First-principles data

Compound & Symmetry & System & Method & Longest C bond length in the first coordination shell [Å] & Volumetric change [%] \\
\hline
C4H4I2ZnN2 & Imma & at 3 GPa & rVV10 & 1.086 & -10.59 \\
C7H5P & Pc & at 1 GPa & HSE06+D3 & 1.424 & -9.473 \\